* AlB$_2$N$_2$P in P3m1, No. 156: DFT (PBEsol) isotropic shear modulus μ (Hill approximation) 102.7 GPa, E$_{VRH}$ 263.5 GPa, elastic constant C$_{11}$ 326.6 GPa, elastic constant C$_{12}$ 144.3 GPa, elastic constant C$_{13}$ 91.95 GPa, elastic constant C$_{33}$ 524.4 GPa
* HgBaSbF in P4/nmm, No. 129: r²SCAN+rVV10 mean atomic volume 25.3 A^3/atom
* RbNi4O8 in C2/m: r²SCAN+rVV10 density 4.09 g/cm^3, energy relative to competing phases 1 meV atom⁻¹, crystal binding energy relative to isolated atoms 4.49 eV per atom, total density of states (TDOS) at E$_F$ 0.15 per eV per atom
* LuAsSe in P4/nmm, No. 129: DFT (r2SCAN) density 8.63 g/cm^3, energy relative to competing phases 25 meV atom⁻¹, crystal binding energy relative to isolated atoms 4.76 eV per atom, total density of states (TDOS) at E$_F$ 0.13 per eV per atom
* Zr7Zn2Te2 in C2/m: DFT (r2SCAN) density 7.24 g/cm^3, energy relative to competing phases 17 meV atom⁻¹, crystal binding energy relative to isolated atoms 4.81 eV per atom, total density of states (TDOS) at E$_F$ 0.78 per eV per atom
* CaCN2 in R-3m: DFT (r2SCAN) direction-averaged hole mass m$_h$ (harmonic mean) 0.872 m_e
* Fe$_3$Ca$_2$O$_8$ in P1, No. 1: r²SCAN+U net magnetization 0.00 μB per atom
* ScRbF$_4$ in P4/mbm, No. 127: r²SCAN+rVV10 enthalpy of formation -3.90 eV per atom